Computed values

crystal; symmetry; case; theory; remark; result
ZrNbVN3; Cm; on the lattice of TaNbVN3; DFT-r2SCAN; -; "mean nearest-neighbour (NN) spacing 2.109 Å; ⟨d⟩ from the Zr site to its 6 NNs 2.213 Å"
Hf2ZrC3; P-3m1; -; DFT-r2SCAN; -; "free-carrier plasma frequency 3.52 eV; square root of the mean-square Fermi velocity 7.06 ×10⁵ m/s; resistivity–mean free path product (ρλ) 29.3 ×10⁻¹⁶ Ω m²; plasma frequency along the direction where it is lowest 3.49 eV; highest plasma frequency ωp in any direction 3.53 eV; product of resistivity and electron mean free path along the most favourable axis 29.1 ×10⁻¹⁶ Ω m²"
RbLiSnCl4; P21/m; -; r²SCAN+rVV10; -; "number of 4p electrons per rubidium atom in filled states 6.0; DOS-weighted average of E − E_VBM over occupied Rb 4p states -9.35 eV; number of 5s electrons per tin atom in filled states 1.9; DOS-weighted average of E − E_VBM over occupied Sn 5s states -4.31 eV; number of 5p electrons per tin atom in filled states 1.3; number of 3p electrons per chlorine atom in filled states 5.6"
amorphous 55.9HfO2-32.4ZrO2-11.7Y2O3 (mol%); -; -; r²SCAN+rVV10; a learned potential made the glass; mass density ρm 7.38 g cm⁻³
Rb2LiAlH6; P-3m1; -; the RPA on a reaction (on r²SCAN's orbitals); -; energy required to liberate one H2 molecule at the RPA level 1.05 eV per molecule
MnCo3Ga4; P4/mmm; Ir_{Co} (8-fold site), 1 in 12; PET-OMat-S (machine-learned potential); -; ΔE_sub -0.09 eV
CaBiO3; P2_1/c; -; r²SCAN with spin–orbit coupling; The undoped crystal's own electrons and holes change the coefficient by 10 μV/K or more up to 10¹⁹ per cm³ at 900 K, and the second set's often at heavier doping and lower temperature too. Those values hang on the gap, and on giving electrons and holes the same relaxation time. r2SCAN usually makes a gap too narrow. HSE06 gives these bands a gap of 1.44 eV; "undoped Seebeck coefficient at 600 K -227 μV/K; undoped Seebeck coefficient at 900 K -187 μV/K"
Hg2Ge2As3P; C2; -; r²SCAN+rVV10; -; "phonon free energy Fph(50 K) 29 meV atom⁻¹; phonon free energy Fph(100 K) 23 meV atom⁻¹; phonon free energy Fph(200 K) -1 meV atom⁻¹; phonon free energy Fph(298 K) -36 meV atom⁻¹; phonon free energy Fph(600 K) -185 meV atom⁻¹; phonon free energy Fph(1000 K) -442 meV atom⁻¹"
RuSbS; P21/c; -; HSE06 with spin–orbit coupling; -; Seebeck coefficient S (undoped, DOS scattering, 900 K) 685 μV/K
LiBa24Sb6I29; Cm; -; HSEsol; -; theoretical band gap Eg 0.44 eV
Rb3AgNi2F9; C2/m; -; r²SCAN+U; -; "mean Bader atomic volume of rubidium 22.3 Å^3; mean Bader atomic volume of silver 14.6 Å^3; mean Bader atomic volume of nickel 8.6 Å^3; mean Bader atomic volume of fluorine 13.2 Å^3"
GdDyH2Br4; P-6m2; -; r²SCAN+rVV10; -; "hole effective mass in the ab plane 1.7 m0; effective mass of holes in the c direction 1.1 m0"